Crystal & Space group & observed & Theory & Result \\
\hline
Te & R-3, No. 148 & Te (P3121): cohesive energy 47.6 kcal/mol; Te (amorphous): formation enthalpy 2.7 kcal/mol (298 K, amorphous precipitate); Te (rhombic): density 6.24 g/cm³ (293 K) & r2SCAN+rVV10 & energy above hull 27 meV/atom; cohesive energy 2.48 eV/atom; density 6.12 g/cm³; formation energy with spin-orbit coupling 0.026 eV/atom \\
K3PbS3 & C2/m & - & r2SCAN+rVV10 & energy above hull 55 meV/atom; cohesive energy 3.20 eV/atom; density 3.19 g/cm³; formation energy with spin-orbit coupling -1.025 eV/atom \\
La2OS2 & Pnma, No. 62 & - & r2SCAN & energy above hull 8 meV/atom; cohesive energy 6.31 eV/atom; density 5.09 g/cm³ \\
TlRu2P4O14 & P-1, No. 2 & - & r2SCAN & energy above hull 0.0 meV/atom; cohesive energy 5.14 eV/atom; density 4.71 g/cm³; formation energy with spin-orbit coupling -1.895 eV/atom \\
C20H38N2O8 & P-1, No. 2 & - & r2SCAN+rVV10 & energy above hull 183 meV/atom; cohesive energy 4.36 eV/atom; density 1.38 g/cm³ \\
RuTlNaBr6 & C2, No. 5 & - & r2SCAN+rVV10 & energy above hull 71 meV/atom; cohesive energy 2.88 eV/atom; density 4.72 g/cm³; formation energy with spin-orbit coupling -0.744 eV/atom \\
Rh3ScB2 & P6/mmm, No. 191 & - & r2SCAN & energy above hull 23 meV/atom; cohesive energy 6.16 eV/atom; density 8.28 g/cm³ \\
IrLi4O5 & I4/m, No. 87 & - & r2SCAN & energy above hull 54 meV/atom; cohesive energy 4.40 eV/atom; density 5.78 g/cm³; formation energy with spin-orbit coupling -1.647 eV/atom \\